Computed values

- β-Si₃N₄, interstitial S diffusion, neutral charge state: r²SCAN energy barrier for migration along [0 0 1] 0.77 eV
- HfO2, Cu migration by the interstitial mechanism, polar orthorhombic, charge +1: CCSD(T) embedded in RPA+ (remark: this method missed its lab check) migration energy barrier in the [0 0 1] direction 1.15 eV